- Zr2RuPdSb2 (I-42d), at 600 K: r²SCAN phonon frequency below which 50% of the heat is carried for a grain size of 100 nm 84 cm^-1, phonon frequency below which 90% of the heat is carried for a grain size of 100 nm 150 cm^-1
- monoclinic Al2S3 (Cc), calculated at 600 K: r²SCAN phonon frequency below which 50% of the heat is carried for a grain size of 100 nm 73 cm^-1, phonon frequency below which 90% of the heat is carried for a grain size of 100 nm 177 cm^-1
- monoclinic LiCaAlN2 (P21/c), calculated at 600 K: r²SCAN phonon frequency below which 50% of the heat is carried for a grain size of 100 nm 113 cm^-1, phonon frequency below which 90% of the heat is carried for a grain size of 100 nm 295 cm^-1
- hexagonal MoO3 (P63), calculated at 600 K: r²SCAN phonon frequency below which 50% of the heat is carried for a grain size of 100 nm 89 cm^-1, phonon frequency below which 90% of the heat is carried for a grain size of 100 nm 280 cm^-1